Simulation summary

formula  space group  case  theory  remark  Néel temperature from HSE06 energy mapping [K]
Mn6As2Te3  Cmme  couplings: orders-hse06, transition: Néel, kelvin: 300  HSE06 fit to orders, Monte Carlo  classical, and 792 K with the quantum factor  562
SrFe₂O₄  P2₁, #4  couplings: orders-hse06, transition: Néel, kelvin: 300  HSE06 fit to orders, Monte Carlo  classical, and 969 K with the quantum factor  692